Calculated properties

compound; space group; case; functional; remark; result
monoclinic Ga1 La1 Se2; Pm, #6; -; r2SCAN; -; formation enthalpy -1.61 eV/atom
orthorhombic Cu1 Fe2 Pd6; Fmmm, #69; -; PET-OMat-S (machine-learned potential); -; lowest optical phonon frequency at Γ (imaginary shown as negative) 105.8 cm-1
cubic Ba1 Cu1 Si1; P213, #198; -; r2SCAN; -; "magnitude of the Cu quadrupole coupling constant 32.8 MHz; highest Cu NQR frequency 16.4 MHz; electric field gradient (EFG) Vzz at silicon nuclei 1.03 ×10²¹ V/m²; EFG asymmetry parameter η at the Si site 0.00"
cubic copper tantalum telluride; P-43m, #215; -; r²SCAN and r²SCAN+rVV10; signs depend on the cell's orientation; ionic part of the EO coefficient r41 -0.33 pm/V
tetragonal Ba1 Sb2 Si1; I-42d, #122; -; HSE06+D3; -; net magnetic moment μ 0.00 μB/atom
trigonal Mg1 Mn1 O6 Te1; P312, #149; at 6 GPa; PBEsol; not the ground state; ΔV/V0 -4.289 %
trigonal C1 Er1 F2 Ho1; P3m1, #156; -; r2SCAN; 4f levels left out; "E_hull 0.0 meV atom⁻¹; ρ_calc 8.96 g/cm^3"
Cu4Ge; I4/m; -; r2SCAN; -; "electron–phonon coupling constant λ 0.29; share of the total EPC constant due to the three lowest-frequency phonon branches 34 %; critical temperature for superconductivity 0.00 K; Tc (anisotropic) 0.00 K; phonon-enhanced Sommerfeld coefficient 4.0 mJ/(K² mol of formula units); N(EF) for both spins 0.26 per eV per atom"
orthorhombic As1 Ni1 Sb1; Pmn21, #31; -; r2SCAN; -; lowest optical phonon frequency at Γ (imaginary shown as negative) 97.96 cm-1
tetragonal Cl2 Cu1 K1; I-42d, #122; -; PET-MAD-S 1.6+D3(BJ) (machine-learned potential); doubtful: it relaxed to a cell whose proportions differ from the given one's by over 8%; formation enthalpy -1.41 eV/atom
V2HfMoO8; Cmm2; -; PBEsol; -; formation enthalpy -2.54 eV/atom
tetragonal Co1 Ni2 W1; I-4m2, #119; -; r2SCAN; -; "a 3.585 Å; unit cell dimension c 7.151 Å"
orthorhombic Ba4 Bi8 In1; Pmm2, #25; -; r²SCAN+rVV10; -; "electric field gradient (EFG) Vzz at indium nuclei 3.06 ×10²¹ V/m²; EFG asymmetry parameter η at the In site 0.85; magnitude of the In quadrupole coupling constant 57.1 MHz; highest In NQR frequency 8.93 MHz"
monoclinic Co1 Cr1 O8 P2; P21/m, #11; -; r²SCAN+U; -; "effective DOS Nv (T = 300 K) 1.5e+20 per cm³; ΔE to next VB (same spin) 0.00 eV; absolute VBM↑–VBM↓ separation 0.80 eV"
montroydite (mercury monoxide); Pnma, #62; +2% biaxial strain parallel to (001); r²SCAN+D3(BJ); -; lowest optical phonon frequency at Γ (imaginary shown as negative) 37.28 cm-1
cubic Cd4 O3 Te1; P-43m, #215; -; PET-OMat-S (machine-learned potential); -; mixing enthalpy with respect to F-43m CdTe and F-43m CdO 144.2 meV atom⁻¹
hexagonal Ba1 Rh3 Zn2; P6/mmm, #191; (0001) in-plane biaxial strain of -3.6%, no out-of-plane cell relaxation; r²SCAN+SOC; -; "elastic strain energy 42.45 meV atom⁻¹; mean in-plane normal stress in the tension-positive convention -11.52 GPa"
CdGeN2; Pna21; -; DD-RSH-CAM with spin-orbit coupling; -; theoretical energy gap 2.49 eV
orthorhombic Ge1 Se5 Sr2 Y1; Cmc21, #36; -; r²SCAN+rVV10; -; "average QTAIM atomic volume of Sr 19.7 Å^3; average QTAIM atomic volume of Y 15.5 Å^3; average QTAIM atomic volume of Ge 16.8 Å^3; average QTAIM atomic volume of Se 34.6 Å^3"
monoclinic Hg2 Se3 Zn1; Cc, #9; -; HSE06+SOC; -; "intrinsic thermopower along the third most conductive direction at 300 K -668 μV/K; intrinsic thermopower along the third most conductive direction at 600 K -322 μV/K; intrinsic thermopower along the third most conductive direction at 900 K -210 μV/K"
triclinic C16H10CdN6S2; P-1, #2; -; r²SCAN+rVV10; -; "bulk-to-shear modulus ratio 1.98; longitudinal sound velocity 4.20 km s⁻¹; transverse speed of sound 2.31 km s⁻¹; Debye sound velocity vD 2.57 km s⁻¹; characteristic Debye temperature Θ 345 K; minimum lattice thermal conductivity κ_min 0.99 W m⁻¹ K⁻¹"
Sc2IrAgGa4; Amm2; -; r2SCAN; -; "Drude plasma frequency 3.74 eV; √⟨v_F²⟩ 4.77 ×10⁵ m/s; ρ·λ 17.8 ×10⁻¹⁶ Ω m²; lowest free-carrier plasma energy 3.00 eV; maximum plasma frequency 4.61 eV; electrical resistivity times electron mean free path (ρ·λ) for transport along the best axis 12.3 ×10⁻¹⁶ Ω m²"
Ag3SiF7; Cm; (010) surface, ending in Ag over 2 F; r2SCAN; -; "energy of filled surface states above the top of the valence band 0.34 eV; half the trace of the surface stress tensor (tensile positive) 0.6 N/m"
cubic Fe1 Ga1 Rh1 Ta1; F-43m, #216; -; r2SCAN; -; "shortest Fe–Ga bond length 2.64 Å; shortest Ta–Fe bond length 2.64 Å; shortest Ta–Rh bond length 2.64 Å"